First-principles data

HSE06+D3(BJ) gives monoclinic Pd<sub>2</sub>SnS<sub>6</sub> (C2/m) a calculated E<sub>g</sub> of 0.9 eV. r2SCAN+rVV10 gives triclinic C<sub>10</sub>H<sub>12</sub>F<sub>6</sub>FeN<sub>4</sub>O<sub>6</sub>S<sub>2</sub> (P-1) a hydrostatic pressure coefficient of the energy gap of -14.8 meV/GPa, a calculated V(dE_g/dV) of 0.18 eV, a calculated derivative of the smallest direct gap with respect to ln V of 0.10 eV, a slope of ln(magnetic moment) vs. ln(volume) of -0.01 and a bulk modulus B of 12.0 GPa. r2SCAN+rVV10 predicts that orthorhombic Cs<sub>2</sub>LiAs (Cmcm) has a m<sub>e</sub>* along c of 0.24 m₀, an electron effective mass along b of 0.24 m₀ and a m<sub>e</sub>* along a of 0.25 m₀. r2SCAN+rVV10 with HSE06 band edges predicts that interstitial H in SbSiTe3 (R-3) (in the growth that favours it most) (remark: further charges may be stable) has a formation energy at the VBM for charge state +1 of 1.50 eV and a formation energy at the VBM for charge state -1 of 1.70 eV. DFT-r2SCAN gives orthorhombic W<sub>6</sub>Mo<sub>2</sub>Cr (Fmmm) a bulk resistivity times mean free path along the axis where the product is largest of 10.1 ×10⁻¹⁶ Ω m². DFT-r2SCAN predicts that monoclinic K<sub>2</sub>Pt(NO<sub>2</sub>)<sub>4</sub>Cl<sub>2</sub> (P2<sub>1</sub>/c) has a mean K Bader volume of 20.6 Å3, a mean Pt Bader volume of 14.3 Å3, a mean N Bader volume of 7.6 Å3, a mean Cl Bader volume of 32.2 Å3 and a mean O Bader volume of 16.0 Å3. r2SCAN+U+rVV10 gives rhombohedral CuNiF<sub>6</sub> (R-3) a net magnetization of 0.1 Bohr magnetons per atom. DFT-r2SCAN predicts that orthorhombic SrGa (Cmcm) has a 4s-projected electron count per Ga site in the occupied bands of 1.4, an occupied Ga 4s band center relative to the Fermi level of -5.75 eV, a 4p-projected electron count per Ga site in the occupied bands of 2.8 and an occupied Ga 4p band center relative to the Fermi level of -1.38 eV. r2SCAN+U gives 2H-BaNiO₃ a shear modulus μ of 29.6 GPa and a Young's modulus (Y) of 80.8 GPa. r2SCAN + spin-orbit coupling gives monoclinic AgMgGaTe<sub>3</sub> (Cm) (remark: The undoped crystal's own electrons and holes change the coefficient by 10 μV/K or more up to 10¹⁸ per cm³ at 600 K and up to 10¹⁹ at 900 K, and the second set's often at heavier doping and lower temperature too. Those values, of which some even have their sign reversed, hang on the gap, and on giving electrons and holes the same relaxation time. r2SCAN usually makes a gap too narrow. HSE06 gives these bands a gap of 0.97 eV) an intrinsic electrical conductivity divided by the relaxation time at 300 K of 2.7e-05 ×10¹⁸ per Ω m s, an intrinsic electrical conductivity divided by the relaxation time at 600 K of 0.025 ×10¹⁸ per Ω m s and an intrinsic electrical conductivity divided by the relaxation time at 900 K of 0.30 ×10¹⁸ per Ω m s. DFT-r2SCAN gives BaGaSbO5 (C2/c) an energy above the ground-state hull of 37 meV/atom, a cohesive energy of 4.91 eV per atom, a ρ of 5.95 g/cc and a formation enthalpy with spin-orbit coupling of -2.199 eV per atom. DFT-r2SCAN predicts that tetragonal Ca<sub>2</sub>AgSn<sub>8</sub> (P4/mmm) has an ε″ (interband, 3 eV) of 7.7 and an ε″ (interband, 5 eV) of 4.5. r2SCAN+rVV10 gives orthorhombic CsZnScS<sub>3</sub> (Cmcm) an average Cs Bader charge of 0.82 e, an average Zn Bader charge of 0.87 e, an average Sc Bader charge of 1.89 e and an average S Bader charge of -1.19 e. DFT-r2SCAN predicts that cubic TiFeRhIn (F-43m) has a net magnetization of 0.0 Bohr magnetons per atom. r2SCAN+rVV10 shifted to the HSE06 gap predicts that monoclinic Rb<sub>2</sub>Y<sub>2</sub>SnS<sub>6</sub> (C2/m) has a refractive index n for 589 nm light polarised normal to (001) of 2.19, an a-axis refractive index at 589 nm of 2.43 and a refractive index at 589 nm for light polarized along b of 2.43. DFT-HSE06 gives orthorhombic LiMnPO<sub>4</sub> (Cmcm) a calculated E<sub>g</sub> of 5.4 eV.